DFT results

crystal & space group & system & functional & remark & result \\
\hline
indium gallium zinc oxide & R3m, no. 160 & Cr at the Ga position & DD-RSH-CAM & - & no-phonon line energy for electron trapping by the defect in charge state +1 2.76 eV; d$_{FC}$ (electron capture, initial charge state +1) 1.52 eV; average phonon energy ⟨ħω⟩ for electron trapping at a defect of charge +1 90 meV; Huang–Rhys factor (lower bound) for electron capture in the +1 charge state 16.9; classical nonradiative multiphonon (NMP) barrier for electron capture in charge state +1 0.25 eV; emission maximum assuming radiative electron capture by a center of charge +1 1.24 eV \\
wadsleyite (magnesium orthosilicate) & Imma, no. 74 & N at the O position, site multiplicity 8, Wyckoff letter h, frac. coords 0 0.01 0.26 & r2SCAN with HSE06 band edges & - & no-phonon line energy for electron trapping by the defect in charge state 0 3.62 eV; average phonon energy ⟨ħω⟩ for electron trapping at a defect of charge 0 83 meV; Huang–Rhys factor (lower bound) for electron capture in the 0 charge state 15.0; emission maximum assuming radiative electron capture by a center of charge 0 2.38 eV \\
B-tantala & C2/c, no. 15 & Pt at the Ta position & r2SCAN with HSE06 band edges & - & no-phonon line energy for electron trapping by the defect in charge state 0 3.15 eV; d$_{FC}$ (electron capture, initial charge state 0) 0.87 eV; average phonon energy ⟨ħω⟩ for electron trapping at a defect of charge 0 70 meV; emission maximum assuming radiative electron capture by a center of charge 0 2.28 eV \\
NbCu$_2$KSe$_4$ & Ama2, no. 40 & native Se interstitial & r2SCAN+rVV10 with HSE06 band edges & - & ZPL (h⁺ capture at q = -1) 1.83 eV; relaxation energy E$_{rel}$ (hole capture, initial charge -1) 0.67 eV; average phonon energy for hole capture in charge state -1 16 meV; Huang–Rhys factor (lower bound) for hole capture in the -1 charge state 42.0; classical nonradiative hole-trapping barrier (defect charge -1 before capture) 0.50 eV; luminescence band maximum for radiative capture of a hole by the defect with charge -1 1.16 eV \\
Li8TaNb7O24 & R3 & O vacancy, site 9b at 0.02 0.67 0.22 & DD-RSH-CAM & further charges may be stable & ZPL (h⁺ capture at q = +1) 4.63 eV; relaxation energy E$_{rel}$ (hole capture, initial charge +1) 1.27 eV; average phonon energy for hole capture in charge state +1 79 meV; Huang–Rhys factor (lower bound) for hole capture in the +1 charge state 16.0; classical nonradiative hole-trapping barrier (defect charge +1 before capture) 2.23 eV; luminescence band maximum for radiative capture of a hole by the defect with charge +1 3.36 eV \\
HgP$_2$ & P4$_3$2$_1$2, no. 96 & Ge at the P position, 8b site (0.19, 0.71, 0.43) & r2SCAN with HSE06 band edges & - & no-phonon line energy for electron trapping by the defect in charge state 0 1.37 eV; d$_{FC}$ (electron capture, initial charge state 0) 0.16 eV; average phonon energy ⟨ħω⟩ for electron trapping at a defect of charge 0 20 meV; Huang–Rhys factor (lower bound) for electron capture in the 0 charge state 7.9; classical nonradiative multiphonon (NMP) barrier for electron capture in charge state 0 2.35 eV; emission maximum assuming radiative electron capture by a center of charge 0 1.21 eV \\
ordered In$_{0.25}$Al$_{0.75}$Sb & P$\bar{4}$3m, no. 215 & native Al interstitial & r2SCAN+rVV10 with HSE06 band edges & further charges may be stable & no-phonon line energy for electron trapping by the defect in charge state +2 1.16 eV; d$_{FC}$ (electron capture, initial charge state +2) 0.13 eV; emission maximum assuming radiative electron capture by a center of charge +2 1.03 eV; luminescence band width at room temperature for capture of an electron by the defect with charge +2 0.20 eV \\
anatase (titania) & - & interstitial Ag atom & r2SCAN with HSE06 band edges & further charges may be stable & ZPL (h⁺ capture at q = +1) 1.95 eV; relaxation energy E$_{rel}$ (hole capture, initial charge +1) 0.90 eV; average phonon energy for hole capture in charge state +1 62 meV; Huang–Rhys factor (lower bound) for hole capture in the +1 charge state 14.6; classical nonradiative hole-trapping barrier (defect charge +1 before capture) 0.30 eV; luminescence band maximum for radiative capture of a hole by the defect with charge +1 1.05 eV \\
ScGeSbO$_6$ & P4$_2$nm, no. 102 & Ge antisite on the Sb site & r2SCAN with HSE06 band edges & further charges may be stable & no-phonon line energy for electron trapping by the defect in charge state 0 2.82 eV; d$_{FC}$ (electron capture, initial charge state 0) 1.20 eV; average phonon energy ⟨ħω⟩ for electron trapping at a defect of charge 0 60 meV; Huang–Rhys factor (lower bound) for electron capture in the 0 charge state 20.1; classical nonradiative multiphonon (NMP) barrier for electron capture in charge state 0 0.54 eV; emission maximum assuming radiative electron capture by a center of charge 0 1.62 eV \\
diamond-cubic germanium & - & substitutional Co dopant & r2SCAN with HSE06 band edges & further charges may be stable & no-phonon line energy for electron trapping by the defect in charge state 0 0.60 eV; d$_{FC}$ (electron capture, initial charge state 0) 0.14 eV; average phonon energy ⟨ħω⟩ for electron trapping at a defect of charge 0 23 meV; Huang–Rhys factor (lower bound) for electron capture in the 0 charge state 6.2; classical nonradiative multiphonon (NMP) barrier for electron capture in charge state 0 0.36 eV; emission maximum assuming radiative electron capture by a center of charge 0 0.46 eV \\
Y3AlO6 & Cmc21 & N on O's site, site 4a at 0 0.45 0.71 & r2SCAN with HSE06 band edges & - & no-phonon line energy for electron trapping by the defect in charge state 0 3.93 eV; d$_{FC}$ (electron capture, initial charge state 0) 1.37 eV; average phonon energy ⟨ħω⟩ for electron trapping at a defect of charge 0 54 meV; Huang–Rhys factor (lower bound) for electron capture in the 0 charge state 25.3; emission maximum assuming radiative electron capture by a center of charge 0 2.56 eV \\
Hf$_3$O$_3$N$_2$ & Cm, no. 8 & Al at the Hf position, on the 2a site, fractional coordinates 0.73, 0, 0.88 & r2SCAN with HSE06 band edges & - & no-phonon line energy for electron trapping by the defect in charge state 0 3.60 eV; d$_{FC}$ (electron capture, initial charge state 0) 1.10 eV; average phonon energy ⟨ħω⟩ for electron trapping at a defect of charge 0 51 meV; Huang–Rhys factor (lower bound) for electron capture in the 0 charge state 21.7; classical nonradiative multiphonon (NMP) barrier for electron capture in charge state 0 1.41 eV; emission maximum assuming radiative electron capture by a center of charge 0 2.49 eV \\
scandium tantalate & Pnc2, no. 30 & native Sc interstitial & r2SCAN with HSE06 band edges & further charges may be stable & ZPL (h⁺ capture at q = +2) 4.28 eV; relaxation energy E$_{rel}$ (hole capture, initial charge +2) 0.54 eV; average phonon energy for hole capture in charge state +2 77 meV; Huang–Rhys factor (lower bound) for hole capture in the +2 charge state 7.0; classical nonradiative hole-trapping barrier (defect charge +2 before capture) 6.48 eV; luminescence band maximum for radiative capture of a hole by the defect with charge +2 3.74 eV \\
silicon diselenide & P2$_1$/c, no. 14 & As at the Si position, reduced coordinates (0.36, 0.2, 0.36), position 4e & r2SCAN+rVV10 with HSE06 band edges & - & ZPL (h⁺ capture at q = -1) 1.62 eV; relaxation energy E$_{rel}$ (hole capture, initial charge -1) 0.39 eV; average phonon energy for hole capture in charge state -1 28 meV; classical nonradiative hole-trapping barrier (defect charge -1 before capture) 0.96 eV; luminescence band maximum for radiative capture of a hole by the defect with charge -1 1.23 eV; emission FWHM at room temperature for hole capture in charge state -1 0.35 eV \\
Ti$_7$LiCs$_3$O$_{16}$ & P1, no. 1 & F at the O position, on the 1a site, fractional coordinates 0.15, 0.44, 0.23 & r2SCAN with HSE06 band edges & further charges may be stable; Its formation energy is below zero at every Fermi level, so either the crystal takes up this defect in bulk, or a competing phase that would limit it isn't listed & ZPL (h⁺ capture at q = 0) 3.68 eV; relaxation energy E$_{rel}$ (hole capture, initial charge 0) 0.93 eV; average phonon energy for hole capture in charge state 0 80 meV; Huang–Rhys factor (lower bound) for hole capture in the 0 charge state 11.5; classical nonradiative hole-trapping barrier (defect charge 0 before capture) 2.05 eV; luminescence band maximum for radiative capture of a hole by the defect with charge 0 2.75 eV \\
tetragonal perovskite BTO & - & P at the O position, 1b site (0.5, 0.5, 0.04) & r2SCAN with HSE06 band edges & further charges may be stable; By its imaginary polar vibration the perfect crystal would distort at 0 K, and these numbers are for the undistorted form & ZPL (h⁺ capture at q = -1) 2.23 eV; relaxation energy E$_{rel}$ (hole capture, initial charge -1) 0.76 eV; average phonon energy for hole capture in charge state -1 62 meV; Huang–Rhys factor (lower bound) for hole capture in the -1 charge state 12.3; luminescence band maximum for radiative capture of a hole by the defect with charge -1 1.46 eV \\
β-gallium(III) oxide & - & Mo at the Ga position, 4i Wyckoff site with reduced coordinates (0.09, 0, 0.29) & r2SCAN with HSE06 band edges & further charges may be stable & no-phonon line energy for electron trapping by the defect in charge state +3 2.42 eV; d$_{FC}$ (electron capture, initial charge state +3) 1.02 eV; average phonon energy ⟨ħω⟩ for electron trapping at a defect of charge +3 83 meV; classical nonradiative multiphonon (NMP) barrier for electron capture in charge state +3 0.48 eV; emission maximum assuming radiative electron capture by a center of charge +3 1.40 eV; luminescence band width at room temperature for capture of an electron by the defect with charge +3 0.71 eV \\
uranium(VI) oxide & Pm$\bar{3}$m, no. 221 & U vacancy & r2SCAN with HSE06 band edges & The perfect crystal gains by a distortion that a defect or a carrier set off in another calculation, so it is probably unstable at 0 K, and these numbers are for the undistorted form & ZPL (h⁺ capture at q = -3) 1.99 eV; relaxation energy E$_{rel}$ (hole capture, initial charge -3) 0.93 eV; classical nonradiative hole-trapping barrier (defect charge -3 before capture) 0.30 eV; luminescence band maximum for radiative capture of a hole by the defect with charge -3 1.05 eV \\
SnMg$_2$SiAs$_4$ & I$\bar{4}$, no. 82 & Si vacancy & r2SCAN+rVV10 with HSE06 band edges & - & ZPL (h⁺ capture at q = -2) 1.35 eV; relaxation energy E$_{rel}$ (hole capture, initial charge -2) 0.64 eV; luminescence band maximum for radiative capture of a hole by the defect with charge -2 0.71 eV; emission FWHM at room temperature for hole capture in charge state -2 0.43 eV \\
Al$_4$BaO$_7$ & Pmn2$_1$, no. 31 & Ba vacancy & r2SCAN with HSE06 band edges & - & no-phonon line energy for electron trapping by the defect in charge state -1 3.81 eV; d$_{FC}$ (electron capture, initial charge state -1) 1.40 eV; average phonon energy ⟨ħω⟩ for electron trapping at a defect of charge -1 74 meV; classical nonradiative multiphonon (NMP) barrier for electron capture in charge state -1 1.04 eV; emission maximum assuming radiative electron capture by a center of charge -1 2.42 eV; luminescence band width at room temperature for capture of an electron by the defect with charge -1 0.80 eV \\
ordered Ga$_{0.5}$Al$_{0.5}$Sb & R3m, no. 160 & Sb antisite on the Al site & r2SCAN+rVV10 with HSE06 band edges & - & no-phonon line energy for electron trapping by the defect in charge state +2 0.59 eV; d$_{FC}$ (electron capture, initial charge state +2) 0.12 eV; average phonon energy ⟨ħω⟩ for electron trapping at a defect of charge +2 21 meV; Huang–Rhys factor (lower bound) for electron capture in the +2 charge state 5.8; classical nonradiative multiphonon (NMP) barrier for electron capture in charge state +2 0.46 eV; emission maximum assuming radiative electron capture by a center of charge +2 0.47 eV \\
Nb$_2$Li$_8$O$_9$ & P$\bar{1}$, no. 2 & Co at the Li position, 2i Wyckoff site with reduced coordinates (0.29, 0.63, 0.05) & r2SCAN with HSE06 band edges & further charges may be stable & ZPL (h⁺ capture at q = 0) 3.56 eV; relaxation energy E$_{rel}$ (hole capture, initial charge 0) 1.13 eV; average phonon energy for hole capture in charge state 0 61 meV; Huang–Rhys factor (lower bound) for hole capture in the 0 charge state 18.5; classical nonradiative hole-trapping barrier (defect charge 0 before capture) 1.29 eV; luminescence band maximum for radiative capture of a hole by the defect with charge 0 2.42 eV \\
NbBaSbO$_6$ & P$\bar{3}$1c, no. 163 & Ba vacancy & r2SCAN with HSE06 band edges & further charges may be stable & no-phonon line energy for electron trapping by the defect in charge state -1 2.74 eV; d$_{FC}$ (electron capture, initial charge state -1) 1.49 eV; average phonon energy ⟨ħω⟩ for electron trapping at a defect of charge -1 58 meV; Huang–Rhys factor (lower bound) for electron capture in the -1 charge state 25.8; classical nonradiative multiphonon (NMP) barrier for electron capture in charge state -1 0.27 eV; emission maximum assuming radiative electron capture by a center of charge -1 1.26 eV \\
Au(SeO3)Cl & P-1 & Cl vacancy, site 2i at 0.27 0.2 0.43 & r2SCAN+rVV10 with HSE06 band edges & further charges may be stable & no-phonon line energy for electron trapping by the defect in charge state +1 1.85 eV; d$_{FC}$ (electron capture, initial charge state +1) 0.66 eV; average phonon energy ⟨ħω⟩ for electron trapping at a defect of charge +1 33 meV; classical nonradiative multiphonon (NMP) barrier for electron capture in charge state +1 0.53 eV; emission maximum assuming radiative electron capture by a center of charge +1 1.19 eV; luminescence band width at room temperature for capture of an electron by the defect with charge +1 0.46 eV \\